First-principles data

| crystal | symmetry | theory | unit cell volume (Z = 3) [Å³] |
|---|---|---|---|
| InAg | P6/mmm, No. 191 | r²SCAN | 137.3 |